{"formula": "Cs2F6MnNa", "sg": "C2/m, monoclinic", "xc": "r2SCAN+U", "Cs RMS displacement per axis at 0 K [Å]": 0.046, "Na RMS displacement per axis at 0 K [Å]": 0.063, "Mn RMS displacement per axis at 0 K [Å]": 0.043, "F RMS displacement per axis at 0 K [Å]": 0.070}
{"formula": "Cl9Cr2NaRb3", "sg": "P-3m1, trigonal", "xc": "r2SCAN+U+rVV10", "effective hole mass parallel to the ab plane [m₀]": 1.9, "c-axis hole effective mass [m₀]": 2.2}
{"formula": "ordered Ba0.5Ca0.5Mg3", "sg": "Amm2, orthorhombic", "xc": "r²SCAN", "absorptive part of the interband relative permittivity at 3 eV": 4.6, "absorptive part of the interband relative permittivity at 5 eV": 2.0}
{"formula": "Ag3F6Ge", "sg": "Pnnm, orthorhombic", "xc": "r²SCAN", "unscreened Drude plasma energy [eV]": 2.18, "lowest bare plasma energy over all polarisations [eV]": 1.80, "lowest plasmon frequency [eV]": 1.38, "interband threshold energy Eib [eV]": 2.55, "optical transparency window width ΔE above the plasmon [eV]": 1.18, "absorptance averaged over the solar spectrum in the opaque limit [%]": 79}
{"formula": "Ag4Br2S", "sg": "P2_1/m, monoclinic", "xc": "r²SCAN", "bandgap (r2SCAN, SOC not included) [eV]": 1.00}
{"formula": "Cs2PdBr4 (cesium tetrabromopalladate)", "sg": "I4/mmm, tetragonal", "xc": "r²SCAN", "total (electronic + ionic) dielectric constant": 5}
{"formula": "B6H2O13Sr3", "sg": "P-1, triclinic", "xc": "HSE06", "calculated minimum direct band gap [eV]": 6.93, "calculated band gap with SOC [eV]": 6.93}
{"formula": "GaIn2S3Si", "sg": "P-3m1, trigonal", "xc": "an optimally tuned hybrid (PBE-based)", "tuned fraction of short-range exact exchange [%]": 26.2, "Wannier function spread (tuning orbital) [Å²]": 2.22}